Formula; Symmetry; Method; Result
Y4Pt5Zn; C2/m; DFT-r2SCAN; "Fermi-level density of states g(E_F) in the presence of SOC 0.44 per eV per atom; binding energy per atom relative to free atoms (SOC included) 5.55 eV/atom"
BiPtSe; P2₁3; DFT-r2SCAN; Fermi-level density of states g(E_F) in the presence of SOC 0.50 per eV per atom
SrIrInGa; R3m; DFT-r2SCAN; Fermi-level density of states g(E_F) in the presence of SOC 0.35 per eV per atom
La2AuSe; Cmcm; r2SCAN+rVV10; Fermi-level density of states g(E_F) in the presence of SOC 0.57 per eV per atom
Zn₂SnSb₃; Cc; r2SCAN+rVV10; Fermi-level density of states g(E_F) in the presence of SOC 0.39 per eV per atom
Ir₆Zn₅Si; Immm; DFT-r2SCAN; "Fermi-level density of states g(E_F) in the presence of SOC 0.35 per eV per atom; binding energy per atom relative to free atoms (SOC included) 4.52 eV/atom"
Pd₂Au₆Al; C2/m; DFT-r2SCAN; Fermi-level density of states g(E_F) in the presence of SOC 0.31 per eV per atom
Hf4Fe3Rh; Pmmm; DFT-r2SCAN; "Fermi-level density of states g(E_F) in the presence of SOC 0.41 per eV per atom; binding energy per atom relative to free atoms (SOC included) 5.74 eV/atom"